First-principles data

- KCoO2 (space group P4/nmm), -2% (001) biaxial strain: r²SCAN (remark: not the ground state) net spin moment 1.0 μB per atom
- K3PuF6 (space group P2_1/c): r²SCAN+U net spin moment 0.5 μB per atom
- MoPt2 (space group Immm): r²SCAN net spin moment 0.0 μB per atom
- La4Ag3Ga (space group P4/mmm): r²SCAN net spin moment 0.0 μB per atom
- ThCoGe (space group P6_3/mmc): r²SCAN net spin moment 0.3 μB per atom
- La4CoSnSb (space group Cmcm): r²SCAN net spin moment 0.0 μB per atom
- Au2SnO4 (space group P2_1): r²SCAN+rVV10 net spin moment 0.0 μB per atom
- Fe2Pt2MnNi2 (space group C2/m): GGA-PBEsol net spin moment 1.5 μB per atom
- FrK2Yb(PO4)2 (space group P-3m1): r²SCAN net spin moment 0.1 μB per atom
- ZrSi3 (space group Pmma): r²SCAN net spin moment 0.0 μB per atom
- CuC10N2H8I2Cl2 (space group P-1): r²SCAN+rVV10 net spin moment 0.0 μB per atom
- Y2IrGa8 (space group P4/mmm): r²SCAN net spin moment 0.0 μB per atom
- YMn2C2 (space group I4/mmm): GGA-PBEsol net spin moment 0.2 μB per atom
- Rb4UPu3Te8 (space group R-3m): r²SCAN+rVV10 net spin moment 0.0 μB per atom
- SrCr2C2 (space group I4/mmm): HISS net spin moment 1.2 μB per atom
- LiMnSb (space group P4/nmm): r²SCAN net spin moment 0.0 μB per atom